At the r2SCAN+rVV10 with HSE06 band edges level, orthorhombic SrV2O6(100)/monoclinic AlNbO4(001) shows a VBO (SrV2O6 relative to AlNbO4) of -2.24 eV and a CBO (SrV2O6 relative to AlNbO4) of -3.15 eV. At the r2SCAN + SOC level, hole carriers in monoclinic Sn3Se2S2 [C2/m, No. 12] (remark: The undoped crystal's own electrons and holes change the coefficient by 10 μV/K or more up to 10¹⁸ per cm³ at 600 K and up to 10¹⁹ at 900 K, and the second set's often at heavier doping and lower temperature too. Those values, of which some even have their sign reversed, hang on the gap, and on giving electrons and holes the same relaxation time. r2SCAN usually makes a gap too narrow. HSE06 gives these bands a gap of 0.94 eV) shows a S at carrier concentration 1e+18 cm⁻³ and T = 900 K of -130 μV/K, a S at carrier concentration 1e+19 cm⁻³ and T = 900 K of 322 μV/K, a S at carrier concentration 1e+20 cm⁻³ and T = 900 K of 271 μV/K and a S at carrier concentration 1e+21 cm⁻³ and T = 900 K of 104 μV/K. At the a test of r2SCAN's magnetic order (no splitting calculated) level, tetragonal WTcO4 [I41md, No. 109] (remark: not an altermagnet) shows a HSE06-calculated average altermagnetic (AM) splitting of opposite-spin bands of 0.000 eV. According to r²SCAN, trigonal CaCo2O6 [P-31m, No. 162] (+1.5% [11-20] uniaxial strain) (remark: doubtful: the cells may differ in a second way, such as a distortion that only some of them made, so their differences needn't come from the stated change) has a lowest Γ-point phonon frequency excluding acoustic modes (imaginary reported as negative) of -296.0 cm⁻¹. At the HSE level, A15 Nb3Ge [Pm-3n] shows a computed band gap E_g of 0.0 eV. As measured, it has a band gap of 0 eV (A15, a metal, no gap). At the r2SCAN+U level, NaV4O8 [Cm] shows an atomic volume of 11 Å³ per atom. According to HSE, monoclinic Rb2MgPd2O6 [C2/m, No. 12] has a computed E_g (direct) of 3.36 eV and a computed E_g^SOC of 3.15 eV. According to r2SCAN+D3, amorphous As11Ge10Sb18Se61 (remark: a learned potential made the glass) has an E_form of -0.154 eV/atom. According to HSE06 + SOC, In0.0625Al0.4375Ga0.5N/AlN on AlN(0001) (remark: this method failed a lab check: barrier for holes) has a VBO (In0.0625Al0.4375Ga0.5N relative to AlN) of 0.568 eV. According to r²SCAN, trigonal ScHfSnC [P-3m1, No. 164] has a lightness in the CIE L*a*b* color space of 77, a redness (a*) of -2, a CIELAB yellow-blue coordinate b* of 3 and a CIELAB chroma C* of 4. At the HSE level, tetragonal MgCo4Ga3 [P4/mmm, No. 123] shows a lowest Γ-point phonon frequency excluding acoustic modes (imaginary reported as negative) of 161.0 cm⁻¹. At the r²SCAN level, cubic triuranium silicide (U3Si) [Pm-3m, No. 221] (remark: metallic, and in good metals electrons carry most of the heat) shows a B/G of 1.79, a longitudinal speed of sound of 3.90 km/s, a transverse speed of sound of 2.21 km/s, a mean sound velocity v_m of 2.45 km/s, a θ_Debye of 273 K and a theoretical minimum κ_L of 0.65 W m⁻¹ K⁻¹. At the PET-OMat-S (machine-learned potential) level, η-AuSn4 [Ccce, No. 68] shows a lowest Γ-point phonon frequency excluding acoustic modes (imaginary reported as negative) of 32.34 cm⁻¹. According to r2SCAN+rVV10, monoclinic C13H14N2O4S2 [P21, No. 4] has an electron effective mass for density of states calculations of 5.2 m_0, a 300 K effective density of conduction-band states N_C of 3e+20 per cm³, an energy separation between the two lowest conduction bands of 0.00 eV, an effective hole mass of 4.4 m_0, a DOS effective mass m*_DOS (holes) of 9.2 m_0 and a valence band effective density of states N_v at room temperature of 7e+20 per cm³. At the r²SCAN level, monoclinic palladium selenate (PdSeO4) [C2/c, No. 15] shows a ΔE(VB1–VB2) of 0.04 eV. At the r2SCAN+U level, monoclinic SrLaMnFeO6 [Cm, No. 8] shows a per-atom electron population of the occupied Fe(3d) states of 5.6, a normalized first moment of the occupied Fe 3d projected density of states about the VBM of -5.95 eV, a per-atom electron population of the occupied O(2p) states of 5.0 and a normalized first moment of the occupied O 2p projected density of states about the VBM of -2.63 eV. At the r²SCAN level, orthorhombic ErPtGa [Pnma, No. 62] shows a plasma frequency of 4.23 eV, a root-mean-square Fermi velocity of 5.27 ×10⁵ m/s, a ρ_0 × λ of 15.3 ×10⁻¹⁶ Ω m², a lowest Drude plasma frequency of 3.44 eV, a ħω_p (max) of 4.67 eV and a ρ_0λ along the best axis of 12.2 ×10⁻¹⁶ Ω m². At the GGA-PBEsol level, orthorhombic HgMg3Te4 [Amm2, No. 38] shows an atomic volume of 34 Å³ per atom. According to r²SCAN, SrGaSn [P63/mmc] has an electron–phonon mass-enhancement parameter λ of 0.25, a percentage of the electron-phonon coupling constant λ from the three lowest branches of 50 %, a superconducting transition temperature of 0.00 K, a T_c (anisotropic) of 0.00 K, a γ (with electron-phonon mass enhancement) of 1.4 mJ/(K² mol of formula units) and a density of states at the Fermi level for both spins of 0.16 per eV per atom. According to r²SCAN, tetragonal Yb2Pd2In [P4/mbm, No. 127] has a λ at the reflectance dip of 410 nm and a reflectance at the dip minimum of 44 %. According to r²SCAN, thiospinel CuIr2S4 [Fd-3m] has an orientation-averaged linear expansion coefficient α(300 K) of 7.8 ×10⁻⁶ K⁻¹, a mean α_L (300–1000 K) of 8.7 ×10⁻⁶ K⁻¹, a coefficient of thermal expansion at room temperature in the full quasiharmonic approximation of 8.1 ×10⁻⁶ K⁻¹, an electronic contribution to the thermal expansion coefficient of 0.2 ×10⁻⁶ K⁻¹, a mode-averaged Grüneisen parameter ⟨γ⟩ at room temperature of 1.29 and a rate of pressure rise with temperature at constant volume at room temperature of 2.8 MPa/K. At the r²SCAN level, rhombohedral MgMnIn4S8 [R3m, No. 160] shows an electron effective mass for density of states calculations of 0.16 m_0, a 300 K effective density of conduction-band states N_C of 1.7e+18 per cm³, a CB1–CB2 separation within the CBM spin channel of 0.58 eV, an effective hole mass of 1.1 m_0, a DOS effective mass m*_DOS (holes) of 2.0 m_0 and a valence band effective density of states N_v at room temperature of 7e+19 per cm³. According to HSE, Mg on In's site next to Zr on In's site in bixbyite In2O3 [Ia-3] (remark: shallow levels aren't counted) has a most positive stable charge state of 1 e and a lowest stable charge state q_min of 0 e. At the r2SCAN+U level, monoclinic Cs3Sr2UO6 [C2/m, No. 12] shows an onset of opposite-spin states below the top of the valence band of 1.36 eV and an energy of the other spin channel's band edge above the conduction band minimum of 0.01 eV. According to r2SCAN shifted to the HSE06 gap, monoclinic SrBe6ON4 [C2/c, No. 15] has a direct absorption edge (α = 1 μm⁻¹) of 5.30 eV, a computed absorption onset energy minus bandgap of 0.78 eV, a direct absorption edge (α = 10 μm⁻¹) of 5.92 eV, a direct absorption coefficient at 589 nm of 0.00 per μm and an ideal solar cell efficiency for a 0.5 μm thick absorber with direct absorption only of 0.0 %. According to GGA-PBEsol, orthorhombic TaNbAsP [Pmm2, No. 25] has an electronic density of states near the Fermi level (within about 0.2 eV) of 0.094 states/eV per atom, a polycrystalline shear modulus in the Voigt-Reuss-Hill approximation of 112.2 GPa, a modulus of elasticity (Hill average) of 282.8 GPa, a Poisson's ratio (Voigt–Reuss–Hill average) of 0.261, a speed of sound (longitudinal, polycrystalline) of 5.984 km/s and a transverse sound velocity v_t of the polycrystalline aggregate of 3.404 km/s. According to r2SCAN+rVV10, K3Na2GaBr6 [C2/m] has an E_above_hull of 57 meV atom⁻¹, an energy of cohesion of 3.06 eV/atom and a volumetric mass density of 3.18 g cm⁻³. At the r2SCAN+rVV10 level, cubic BaNbO3(100) with an orthorhombic Y3Ge4(001) overlayer shows a work of interfacial separation of 1.87 J/m^2, a d_min (film–substrate) of 2.36 Å and a contact potential difference Φ(Y3Ge4) − Φ(BaNbO3) of 0.470 eV. According to r2SCAN+rVV10, Fm-3m Li3Sb(110) on Pm-3m BaSnO3(110), fit 2 has a work of interfacial separation of 1.54 J/m^2, a d_min (film–substrate) of 1.84 Å and an interface dipole potential step ΔV of 0.150 eV. According to r2SCAN with HSE06 band edges, the V_{Si} defect in orthorhombic La2SiO4Se [Pbcm, No. 57] (remark: further charges may be stable) has a zero-phonon energy for electron capture at a centre of charge -3 of 2.79 eV, a Franck-Condon shift d_FC for capture of an electron by a center of charge -3 of 0.88 eV, a ⟨ħω⟩ (e⁻ capture, initial q = -3) of 27 meV, a lower bound on the Huang–Rhys factor S for electron capture in charge state -3 of 32.5, a classical energy barrier to non-radiative electron capture by the defect in charge state -3 of 1.03 eV and a peak emission energy E_em for electron capture at charge -3 (if radiative) of 1.91 eV. According to r2SCAN with HSE06 band edges, Ce on Ag's site in Ag2Al2Se3S [C2] has a spectral width of the emission at room temperature (h⁺ capture, initial q = +1) of 0.26 eV. At the r2SCAN+rVV10 level, amorphous Zn55Sn30In15 oxide (remark: a learned potential made the glass) shows an isochoric specific heat capacity from harmonic phonons at 500 K of 0.486 kJ/(kg K) and an isochoric specific heat capacity from harmonic phonons at 600 K of 0.500 kJ/(kg K).